Simulation summary

We ran r²SCAN on the (10-10) surface of Pt3Se2 in R32 (remark: perhaps lowered by a distortion) and found that its surface energy γ is 0.6 J/m2.
We ran r²SCAN on the (201̄) facet of LaB₂N₃ in P2₁, no. 4 and found that its surface energy γ is 1.1 J/m2.
When the (001) surface of Pt15AlSn4 in P4/mmm is calculated with r²SCAN, the surface energy γ is 1.8 J/m2.
When the (011) surface of Rb2PtCd in Cmcm is calculated with r²SCAN (remark: perhaps lowered by a distortion), the surface energy γ is 0.3 J/m2.
When the (110) facet of Nb₅Bi in Cmmm, no. 65 (half a layer of Bi termination above Nb) is calculated with r²SCAN, the surface energy γ is 1.7 J/m2.
We ran PBEsol on the (0001) facet of Co₄Ni₃ in P6₃/m, no. 176 (9.9 Å film) and found that its surface energy γ is 2.5 J/m2.
We ran r²SCAN on the (011) facet of Co₃P in Pnma, no. 62 and found that its surface energy γ is 1.8 J/m2.
We ran r²SCAN on the (010) facet of ZnAlAsS in Pca2₁, no. 29 and found that its surface energy γ is 0.4 J/m2.
We ran r²SCAN on the (132) facet of Mg₂InSbSe₂ in Imm2, no. 44 and found that its surface energy γ is 0.5 J/m2.
When the (301) surface of Pt8Ge in I4/mmm is calculated with r²SCAN, the surface energy γ is 1.5 J/m2.
When the (100) facet of ordered Cd₀.₂Zn₀.₈Te in I4̄, no. 82 (14.6 Å film) is calculated with r²SCAN, the surface energy γ is 0.6 J/m2.
We ran r²SCAN on the (0001) facet of hexagonal Na₃P in P6₃/mmc, no. 194 (Na termination above NaP) and found that its surface energy γ is 0.4 J/m2.